Li2MgCoN2 (R3m) by r2SCAN (remark: not the ground state) => conventional cell volume (hexagonal axes, 18 atoms) 174.9 Å³
Cs2HgS2 (Pbam) by r2SCAN+rVV10 => conventional cell volume (Z = 2) 362.9 Å³
Ni2CuAl4 (R3m) by BEEF-vdW => conventional cell volume (hexagonal axes, 21 atoms) 288.7 Å³
Ba2Zn2(AsO4)2(TeO3) (P21/c) by r2SCAN => conventional cell volume (72 atoms) 1131 Å³
B2 NiAl (Pm-3m) by HSE06 => conventional cell volume 23.56 Å³, number of formula units Z 1
Ca2TiGeO6 (No. 146) by HSE06 => conventional cell volume (hexagonal axes) 354.6 Å³, number of formula units Z 3
TiPt7Si8 (No. 6) by MACE-MPA-0 (machine-learned potential) => conventional cell volume 243.7 Å³, number of formula units Z 1
TbAs3S6 (P21/m) by r2SCAN+rVV10 => conventional cell volume 447.8 Å³, number of atoms in the cell 20
Ni2AuTe6 (No. 162) by LDA => conventional cell volume (9 atoms) 202.2 Å³
Hg4SeTe3 (Pmm2) by HSE06 => conventional cell volume 271.2 Å³, number of formula units Z 1, volume per atom 33.90 Å³
gamma-MoC (P-6m2) by PBE => conventional cell volume (Z = 1) 20.83 Å³
MgGd2Ge2 (P4/mbm) by PBEsol => conventional cell volume 222.2 Å³, number of formula units Z 2
Ga3SbCl6 (P21) by r2SCAN+rVV10 => conventional cell volume 589.0 Å³, number of formula units Z 2
SrPtSn (No. 12) by r2SCAN => conventional cell volume 320.8 Å³, number of formula units Z 4
AlIn3Ga2N6 (No. 1) by GFN1-xTB (tight binding) => conventional cell volume (Z = 1) 177.3 Å³
rock-salt ZrN (Fm-3m) by SCAN => conventional cell volume (8 atoms) 96.29 Å³
Sc6FeAl2 (No. 189) by r2SCAN => conventional cell volume 188.4 Å³, number of atoms in the cell 9
hafnium diantimonide (HfSb2) (No. 129) by PET-OMAD-S (machine-learned potential) => conventional cell volume 141.3 Å³, number of formula units Z 2, volume per atom 23.55 Å³
MgZnB4C4 (No. 10) by HSE06 => conventional cell volume 91.90 Å³, number of atoms in the cell 10, volume per atom 9.190 Å³
MgMn2Pt9 (No. 123) by r2SCAN => conventional cell volume 180.4 Å³, number of atoms in the cell 12
Ba2PdPtGa6 (No. 166) by r2SCAN => conventional cell volume (hexagonal axes) 672.3 Å³, number of atoms in the cell 30
chalcopyrite lithium indium diselenide by HSE06 => conventional cell volume 421.3 Å³, number of atoms in the cell 16
indium monotelluride (InTe) (No. 12) by LDA => conventional cell volume 240.8 Å³, number of atoms in the cell 8, volume per atom 30.10 Å³
TiPtCu4 (No. 216) by r2SCAN+rVV10 => conventional cell volume 301.8 Å³, number of formula units Z 4